First-principles data

compound & symmetry & case & theory & result \\
\hline
NaSbSe2 & C2/c & - & r²SCAN+rVV10 & theoretical Kane energy of the transition across the least direct gap 0.00 eV \\
trigonal KSb$_3$Te$_2$ & #164 & gap: HSE06, wavelength: 589, thickness: 30 & DFT-r2SCAN & theoretical Kane energy of the transition across the least direct gap 2.60 eV \\
monoclinic Sc$_2$(CN$_2$)$_3$ & #12 & gap: HSE06, wavelength: 589, thickness: 500 & DFT-r2SCAN & theoretical Kane energy of the transition across the least direct gap 0.59 eV \\
orthorhombic BiSBr & #62 & - & r²SCAN+rVV10 & theoretical Kane energy of the transition across the least direct gap 0.82 eV; theoretical height of the onset of absorption above the band gap 0.15 eV \\